Computed values

At the r2SCAN+rVV10 level, C23H32N4 in P1 shows a single-crystal elastic constant C24 of -0.9 GPa, a single-crystal elastic constant C25 of -3.4 GPa, a single-crystal elastic constant C26 of -3.1 GPa, a single-crystal elastic constant C34 of -3.3 GPa, a single-crystal elastic constant C35 of -4.4 GPa and a single-crystal elastic constant C36 of 0.5 GPa.

According to DFT-r2SCAN, Hf3VAl2C2 in P3m1 has a lattice constant a of 3.180 Å, a c lattice constant of 14.02 Å, a crystallographic density D$_x$ of 8.985 g cm⁻³, a mean distance to the closest neighbouring atom of 2.364 Å and a smallest interatomic separation of 2.098 Å.

At the DFT-HSE06 level, K$_2$Sb$_4$O$_{11}$ in C2/m shows a V/N of 16 Å^3/atom.

According to DFT-r2SCAN, CsCr(SeO$_4$)$_2$ in P$\bar{3}$ has a V/N of 16 Å^3/atom.

According to r2SCAN+U, CsRb$_2$V$_3$F$_{12}$ (cesium rubidium vanadium fluoride) in P$\bar{1}$ has an absolute value of eQV_zz/h at the rubidium nucleus of 8.48 MHz and a highest nuclear quadrupole resonance frequency of rubidium of 4.30 MHz.

At the DFT-PBEsol level, Si in Ia-3 (+3% uniaxial strain along [001]) (remark: doubtful: differences from other cells or methods may come from unequal k-meshes, smearings or other settings) shows a lowest optical phonon frequency at Γ (imaginary shown as negative) of 150.4 cm^-1.

At the DFT-r2SCAN level, Mn2Co2NiIrGa2 in P-4m2 (remark: metallic, and in good metals electrons carry most of the heat) shows a B/G ratio of 2.08, a longitudinal wave velocity of 5.47 km s⁻¹, a v$_t$ of 2.96 km s⁻¹, a mean sound speed of 3.30 km s⁻¹, a Debye temp. of 426 K and a minimum lattice thermal conductivity of 1.2 W m-1 K-1.

According to DFT-HSE06, TlHfF5 in P21/c has a calculated band gap E$_g$ of 5.9 eV.